DFT (PBE) run on TaVH (space group Cm) finished: unit cell volume (Z = 2) = 68.45 Å³
DFT (r2SCAN) run on tetragonal Be3SiB2 (space group P4_2/nmc, #137) finished: unit-cell volume = 102.7 Å³, number of formula units Z = 2, volume per atom = 8.560 Å³
hybrid DFT (HSE06) run on monoclinic CsCuAu2S2 (space group C2/m, #12) finished: volume of the conventional unit cell (Z = 2) = 377.8 Å³, volume per atom = 31.48 Å³
DFT (PBEsol) run on ε-hafnium dihydride finished: unit cell volume (6 atoms) = 50.96 Å³
r2SCAN+D3(BJ) run on rhombohedral WSSe (space group R3m, #160) finished: conventional cell volume (hexagonal axes, 9 atoms) = 172.4 Å³, volume per atom = 19.15 Å³
DFT (r2SCAN) run on tetragonal Ag2In5Al (space group I4/mmm, #139) finished: volume of the unit cell = 355.3 Å³, number of formula units Z = 2
DFT (r2SCAN) run on tetragonal MgScZr2C (space group P4/mmm, #123) finished: unit-cell volume = 97.05 Å³, number of atoms in the cell = 5, volume per atom = 19.41 Å³
PET-OMat-S (machine-learned potential) run on rhombohedral silicon carbide (space group R-3m, #166) finished: conventional cell volume (hexagonal axes) = 133.4 Å³, number of atoms in the cell = 12, volume per atom = 11.11 Å³